{"compound": "Bi2ScSbTe6", "space_group": "Pm", "method": "r2SCAN+rVV10", "mass density [g/cm3]": 6.720, "average nearest-neighbor distance ⟨d_NN⟩ [Å]": 2.969, "cell length a [Å]": 7.479, "b lattice parameter [Å]": 4.282, "lattice constant c [Å]": 10.72, "conventional-cell β [degrees]": 103.6}